DFT results

Within r2SCAN+D4, Ge₂ON₂ (space group Cmc2₁) is found to have a cell volume (20 atoms) of 272.6 Å³ and a volume per atom of 13.63 Å³.

Within DFT (PBEsol), GaBNP (space group P3m1) is found to have a cell volume (Z = 1) of 46.81 Å³ and a volume per atom of 11.70 Å³.

Within r2SCAN+rVV10, (O₂)Bi₂F₆ (space group Cmce) is found to have a cell volume of 604.4 Å³ and a number of atoms in the cell of 40.

Within DFT (r2SCAN), TiNb2Mo (space group Immm) is found to have a cell volume of 136.4 Å³, a number of atoms in the cell of 8 and a volume per atom of 17.05 Å³.

Within DFT (r2SCAN), In₃AlNP₃ (space group Amm2) is found to have a cell volume of 341.8 Å³ and a number of atoms in the cell of 16.

Within r2SCAN+rVV10, rock-salt AgBr (space group Fm-3m) is found to have a cell volume of 189.0 Å³ and a number of atoms in the cell of 8.

SrAg2Sn3 (space group P6/mmm) was studied in DFT (r2SCAN), where its cell volume equals 158.6 Å³ and its number of formula units Z equals 1.

Gd₂(CN₂)₃ (space group C2/m) was studied in r2SCAN+rVV10, where its cell volume equals 287.1 Å³ and its number of formula units Z equals 2.

Within DFT (r2SCAN), Ga5BAs6 (space group Pmm2) is found to have a cell volume of 252.9 Å³ and a number of atoms in the cell of 12.

Within DFT (r2SCAN), MoIr₅ (space group Amm2) is found to have a cell volume of 173.3 Å³ and a number of atoms in the cell of 12.

Within rVV10, CaAgTeI (space group R3̄m) is found to have a cell volume (hexagonal axes, Z = 6) of 789.9 Å³.

Li₃Ag₃Sn₂ (space group R3m) was studied in DFT (r2SCAN), where its cell volume (hexagonal axes) equals 426.6 Å³ and its number of formula units Z equals 3.